Computed values

Task: estimate the HSE06, on the structure from r²SCAN, of the electrons alone, at long wavelengths result for monoclinic RbDyP$_{2}$O$_{7}$ (space group P2$_{1}$/c, #14).
Answer: birefringence in HSE06 0.016 and refractive index in HSE06 1.545